r2SCAN+rVV10 gives Cu₃CsS₂ (P-3m1) a unit cell volume of 157.4 Å³ and a number of formula units Z of 1.

GGA-PBEsol predicts that Ag2SnBiTe4 (Cmmm) has a volume of the unit cell (16 atoms) of 445.2 Å³ and a volume per atom of 27.83 Å³.

DFT-LDA gives Ga₄As₃Sb (R3m) a cell volume (hexagonal axes) of 573.4 Å³, a number of formula units Z of 3 and a volume per atom of 23.89 Å³.

MACE-MPA-0 (machine-learned potential) gives Ga₂InAlAs₄ (P-4m2) a unit cell volume of 401.1 Å³, a number of formula units Z of 2 and a volume per atom of 25.07 Å³.

EAM (force field) gives PdCo₂Fe₂ (R3m) a unit cell volume (hexagonal axes, 15 atoms) of 184.0 Å³.

r²SCAN gives LaBaNaSiO₅ (Ima2) a unit cell volume of 522.7 Å³ and a number of atoms in the cell of 36.

rMS-RPBEl gives CdNi₂Sc₃ (P4/mmm) a cell volume V of 107.9 Å³ and a number of formula units Z of 1.

r2SCAN+rVV10 gives K2NbP2 (Ibam) a unit cell volume (Z = 4) of 589.2 Å³.

SCAN+rVV10 predicts that In₅Tl₃S₄ (P3m1) has a unit cell volume (Z = 1) of 323.6 Å³ and a volume per atom of 26.97 Å³.

GGA-PBEsol gives AuK₂F (R-3m) a unit cell volume (hexagonal axes) of 304.4 Å³ and a number of formula units Z of 3.

GGA-PBE predicts that MoWC (I-4m2) has a cell volume V (12 atoms) of 150.0 Å³.

GGA-PBE predicts that V₃MnLi₂O₈ (R3m) has a unit-cell volume (hexagonal axes) of 430.7 Å³ and a number of atoms in the cell of 42.

r2SCAN+rVV10 gives Sc₃BiTe₆ (C2/m) a cell volume of 1254 Å³, a number of formula units Z of 4 and a volume per atom of 31.35 Å³.

r²SCAN predicts that PtCu₂S₆ (Pnnm) has a unit-cell volume of 303.7 Å³ and a number of formula units Z of 2.

MACE-MPA-0 (machine-learned potential) gives NbIr₂FeO₈ (Imm2) a volume of the conventional unit cell of 272.5 Å³ and a number of atoms in the cell of 24.

GGA-PBEsol gives AlIn₃N₄ (Pm) a cell volume of 112.7 Å³ and a number of formula units Z of 1.

GGA-PBE predicts that PbAu₂P₂ (Cmcm) has a unit-cell volume of 432.8 Å³ and a number of formula units Z of 4.

DFT-LDA gives ordered In₀.₂Ga₀.₈Sb (Imm2) a volume of the unit cell of 573.3 Å³, a number of atoms in the cell of 20 and a volume per atom of 28.66 Å³.

HISS gives YCaAgF₆ (P3) a cell volume of 114.4 Å³, a number of atoms in the cell of 9 and a volume per atom of 12.71 Å³.

PET-OMat-S (machine-learned potential) gives AgTa₃ (Pm-3m) a volume of the conventional unit cell (Z = 1) of 71.94 Å³.

OFR2 predicts that Bi₂SnZn (R3m) has a unit cell volume (hexagonal axes, 12 atoms) of 402.0 Å³.

GGA-PBEsol gives PdCo7Ge4 (P-3m1) a unit cell volume (Z = 1) of 138.3 Å³ and a volume per atom of 11.53 Å³.

GGA-PBEsol gives LiNO₂ (Amm2) a conventional cell volume (8 atoms) of 99.28 Å³.

r2SCAN+rVV10 predicts that PdK₃As (Cmcm) has a unit cell volume (20 atoms) of 663.2 Å³.